Ge2Bi2SeTe4 (Cm) was studied in PET-OMat-S (machine-learned potential), where its cell volume equals 602.1 Å³ and its number of formula units Z equals 2. Within MACE-MPA-0 (machine-learned potential), IrRu3 (P-6m2) is found to have a cell volume of 55.91 Å³, a number of formula units Z of 1 and a volume per atom of 13.98 Å³. Ru4ZrMg (F-43m) was studied in DFT (PBEsol), where its cell volume equals 377.7 Å³ and its number of formula units Z equals 4. CuNiBa2As2 (P-6m2) was studied in MACE-MPA-0 (machine-learned potential), where its cell volume (6 atoms) equals 149.4 Å³. PdRuZr4 (P4/mmm) was studied in HSE06 hybrid DFT, where its cell volume equals 116.5 Å³ and its number of atoms in the cell equals 6. CuYOS (Pmm2) was studied in r2SCAN meta-GGA, where its cell volume equals 68.38 Å³ and its number of atoms in the cell equals 4. CdTlAsBr6 (P312) was studied in r2SCAN meta-GGA, where its cell volume equals 310.2 Å³ and its number of atoms in the cell equals 9. Within r2SCAN meta-GGA, Na2WO4 (Fd-3m) is found to have a cell volume of 751.0 Å³ and a number of formula units Z of 8.